[GGA-PBEsol] AgCl in P6₃mc: unit-cell volume (Z = 2) = 102.1 Å³
[HSE06+D3] AlGaSe₂ in Cm: unit cell volume (24 atoms) = 606.9 Å³
[optB88-vdW] ScAuSe₂ in R3m: unit cell volume (hexagonal axes, Z = 3) = 287.5 Å³
[r2SCAN+rVV10] Lu₂RuZn in Fm3̄m: unit cell volume (Z = 4) = 303.7 Å³
[SevenNet-l3i5 (machine-learned potential)] CaGa2 in P63/mmc: unit cell volume (6 atoms) = 130.0 Å³
[PET-OMat-S (machine-learned potential)] La₂OsPd in Amm2 (remark: doubtful: it relaxed to a cell whose proportions differ from the given one's by over 8%): conventional cell volume = 197.7 Å³, number of formula units Z = 2
[GGA-PBEsol] HfCo₄As₂ in P4₂/mnm: conventional cell volume (Z = 2) = 176.4 Å³
[PBE+U] RbAg₃Fe₄F₁₂ in Pm: unit cell volume (20 atoms) = 281.8 Å³